NaSbSe2 in Fd-3m by r²SCAN, of the electrons alone, at long wavelengths → real part of the refractive index 3.264, birefringence 0.000
tetragonal TcNaO4 in P4/nbm by r²SCAN, of the electrons alone, at long wavelengths → real part of the refractive index 1.623, birefringence 0.112